Simulation summary

* Ag₂SiF₆ (C2/m), p-type carriers: r2SCAN+SOC (remark: The holes are so heavy that they may hop rather than move in bands, which the calculation assumes) absolute Seebeck coefficient S(T = 600 K) at doping level N = 1e+18 cm⁻³ 915 uV/K, absolute Seebeck coefficient S(T = 600 K) at doping level N = 1e+19 cm⁻³ 717 uV/K, absolute Seebeck coefficient S(T = 600 K) at doping level N = 1e+20 cm⁻³ 518 uV/K, absolute Seebeck coefficient S(T = 600 K) at doping level N = 1e+21 cm⁻³ 321 uV/K
* double perovskite Ba₂MgTeO₆, p-type carriers: r2SCAN+SOC absolute Seebeck coefficient S(T = 900 K) at doping level N = 1e+18 cm⁻³ 848 uV/K, absolute Seebeck coefficient S(T = 900 K) at doping level N = 1e+19 cm⁻³ 650 uV/K, absolute Seebeck coefficient S(T = 900 K) at doping level N = 1e+20 cm⁻³ 452 uV/K, absolute Seebeck coefficient S(T = 900 K) at doping level N = 1e+21 cm⁻³ 254 uV/K
* AsIF8 (C2/c): r2SCAN+rVV10 nearest-neighbour As–F distance 1.71 Å, nearest-neighbour I–F distance 1.87 Å
* Rb₃NiO₂(O₂) (C2/m): r2SCAN+U compression modulus 33 GPa